First-principles data

Calculations on PbCs2Cl2F2 [I4/mmm, no. 139] with HSE06 yield a calculated direct band gap of 4.36 eV, a bandgap calculated with spin–orbit coupling (SOC) of 3.52 eV and a calculated minimum direct band gap with spin-orbit coupling of 3.52 eV.
With HSE06, we obtain for Ba9Ge4O [I4/m, no. 87] a calculated direct band gap of 0.56 eV and a bandgap calculated with spin–orbit coupling (SOC) of 0.44 eV.
Calculations on Rb3La2CeTe6 [C2/m] with HSE06 yield a calculated direct band gap of 2.61 eV.
With HSE06, we obtain for AgCe2Li3Se6 [C2/m, no. 12] a calculated direct band gap of 1.44 eV and a bandgap calculated with spin–orbit coupling (SOC) of 1.30 eV.
With HSE06, we obtain for NiSrO3 [Pnma, no. 62] a calculated direct band gap of 3.34 eV.
With r2SCAN+rVV10, we obtain for C4H10BaN8O6 [P-1, no. 2] a calculated direct band gap of 2.21 eV.
As measured, OsAsS (P21/c) has a band gap of 1.3 eV. With HSE06, we obtain for arsenopyrite-type OsAsS a calculated direct band gap of 2.17 eV and a bandgap calculated with spin–orbit coupling (SOC) of 1.74 eV.
With r2SCAN+U, we obtain for Mo2AcSrO8 [I-4m2, no. 119] a calculated direct band gap of 0.98 eV and a bandgap calculated with spin–orbit coupling (SOC) of 0.84 eV.
Calculations on MoTl2Br4Cl2 [C2/m, no. 12] with HSE06 yield a calculated direct band gap of 1.38 eV.
With HSE06, we obtain for Ag2H2F5 [C2/m] a calculated direct band gap of 0.74 eV.
Calculations on thortveitite-type Sc2Ge2O7 with HSE06 yield a calculated direct band gap of 6.36 eV.
Calculations on GaScO3 [C2/m, no. 12] with HSE06 yield a calculated direct band gap of 5.33 eV and a bandgap calculated with spin–orbit coupling (SOC) of 5.33 eV.
Calculations on Ga2Mn3O8 [C2/m, no. 12] with HSE06 yield a calculated direct band gap of 3.04 eV.
With r2SCAN+rVV10, we obtain for Cs2NaRhI6 [Fm-3m] a calculated direct band gap of 0.86 eV and a bandgap calculated with spin–orbit coupling (SOC) of 0.68 eV.
With r2SCANh, we obtain for PdMn2F6 [Cm, no. 8] a calculated direct band gap of 2.25 eV, a density ρ of 4.56 g/cm³ and a formation energy ΔEcp relative to the most competing phases of 71 meV per atom.
With HSE06, we obtain for BaTeO4 [Pbcn, no. 60] a calculated direct band gap of 4.22 eV, a bandgap calculated with spin–orbit coupling (SOC) of 4.22 eV and a calculated minimum direct band gap with spin-orbit coupling of 4.22 eV.